First-principles data

compound; space group; system; theory; remark; result
tetragonal Sm5Ga3; P4/ncc; -; r²SCAN; metallic, and in good metals electrons carry most of the heat; "Pugh's ratio B/G 2.06; P-wave velocity VP 3.49 km/s; transverse speed of sound 1.90 km/s; average acoustic velocity 2.12 km/s; TD 210 K; minimum lattice thermal conductivity κ_min 0.45 W m⁻¹ K⁻¹"
orthorhombic Cu2MgSiSe4; Pmn2_1; H_i; r2SCAN with HSE06 band edges; -; "(+/-) thermodynamic transition level above the valence band edge 0.85 eV; (+/-) thermodynamic transition level below the conduction band edge 1.25 eV"
In4Sn3O12; P1; -; r²SCAN; signs depend on the cell's orientation; "piezoelectric constant e11 0.20 C/m²; piezoelectric constant e12 0.17 C/m²; piezoelectric constant e13 0.18 C/m²; piezoelectric constant e14 -0.09 C/m²; piezoelectric constant e15 0.00 C/m²; piezoelectric constant e16 0.01 C/m²"
triclinic C13H16N4O4S; P-1; -; r2SCAN+rVV10; -; "n(N 2p) per atom summed over filled states 3.2; centre of gravity of the occupied N 2p states with respect to the top of the valence band -6.17 eV; n(S 3p) per atom summed over filled states 4.4; centre of gravity of the occupied S 3p states with respect to the top of the valence band -1.43 eV"
CdSnP2 (100) (I-42d)/Ba2ZnO3 (001) (C2/c) heterojunction; -; -; r2SCAN+rVV10 with HSE06 band edges; -; "Ev(CdSnP2) - Ev(Ba2ZnO3) 2.64 eV; Ec(CdSnP2) - Ec(Ba2ZnO3) -0.63 eV"
monoclinic Cu3Zn2Ga8; P2/m; -; r²SCAN; -; "Cu 3d projected DOS at the Fermi level (states/eV per Cu atom) 0.098; Zn 3d projected DOS at the Fermi level (states/eV per Zn atom) 0.016; Ga 4s projected DOS at the Fermi level (states/eV per Ga atom) 0.087; Ga 4p projected DOS at the Fermi level (states/eV per Ga atom) 0.28"
triclinic SbSeS5; P1; -; r2SCAN+rVV10; -; "position of the hole polaron level relative to the valence band edge 0.38 eV; hole self-trapping energy 0.094 eV"
tetragonal WNi4Pd3; I4/mmm; -; r²SCAN; -; "ε″ (interband, 0.5 eV) 112; ε″ (interband, 0.75 eV) 92; ε″ (interband, 1 eV) 77; ε″ (interband, 1.25 eV) 60; ε″ (interband, 1.5 eV) 43; ε″ (interband, 2 eV) 31"
Sr2SeS; R3m; -; r2SCAN+rVV10; -; computed direct band gap 3.14 eV
orthorhombic RhGeO4; Cmmm; -; r²SCAN; -; volume 9.9 A^3/atom
monoclinic La3Ni2Si4; C2/m; -; r²SCAN; -; "unscreened intraband plasma energy 2.62 eV; minimum unscreened plasma energy over polarizations 1.85 eV; lowest-energy plasmon 14.03 eV; absorptance averaged over the solar spectrum in the opaque limit 51 %; daylight transmittance of a 10 nm film 33 %; spectral width of the indefinite-permittivity range 0.00 eV"
monoclinic Ra2HIO6; Cm; -; r²SCAN; -; energy separation between the two highest valence bands 0.14 eV
tetragonal Mn2Pd9Ag; P4/mmm; -; r²SCAN; -; "d ln M/d ln V 0.29; B 161 GPa"
monoclinic Ni2CoSi; P2_1/m; -; r2SCAN+SOC; -; Co orbital magnetic moment (spin quantization axis along b) 0.048 Bohr magnetons
tetragonal Rb2MoOBr5; I4mm; -; PBEsol+DMFT; -; "long-time d-shell moment in the paramagnet (maximum over sites) 0.939 Bohr magnetons; instantaneous d-shell moment (maximum over sites) 1.764 Bohr magnetons"
C5H8F4N2O; C2/c; +1.5% biaxial strain in the (001) plane, other dimensions held; HSE06+BSE; -; "EB of the lowest-lying direct exciton 3.298 eV; real part of the complex refractive index at 589 nm with excitonic effects 1.600"
tetragonal Y3Au2; P4/mbm; -; r²SCAN; -; "daylight transmittance of a 10 nm film 36 %; spectral width of the indefinite-permittivity range 0.00 eV; avg. Im ε_inter for λ from 800 to 2500 nm 45"
Zn3GaAlSe6; R3; self-trapped electron; r²SCAN; no self-trapped carrier was found; polaron binding energy 0.00 eV
orthorhombic Ce4O4S3; Pbam; -; r²SCAN; -; "n(S 3p) per atom summed over filled states 4.6; occupied S 3p band centre relative to EF -2.75 eV"
rhombohedral ScHf2Co9; R-3m; -; r²SCAN; -; "Sc local moment -0.33 Bohr magnetons; Hf local moment -0.33 Bohr magnetons"
monoclinic Ca2Pd6Sb(100) surface; C2/m; d_slab = 4.7 Å; HSE; -; computed band gap Eg 0.00 eV
hexagonal Ti2VNi12Al; P-6m2; -; r²SCAN; -; "Ti 3d projected DOS at the Fermi level (states/eV per Ti atom) 0.075; V 3d projected DOS at the Fermi level (states/eV per V atom) 0.40; Ni 3d projected DOS at the Fermi level (states/eV per Ni atom) 0.14; Al 3p projected DOS at the Fermi level (states/eV per Al atom) 0.15"
Ag4Au5; I4/mmm; -; r²SCAN; -; "stiffness coefficient c11 173 GPa; stiffness coefficient c12 97.8 GPa; stiffness coefficient c13 121 GPa; stiffness coefficient c33 150 GPa; stiffness coefficient c44 36.5 GPa; stiffness coefficient c66 15.3 GPa"
Mo3CrN4; R-3m; -; GGA-PBEsol; -; spin polarization near the Fermi level 28.81 %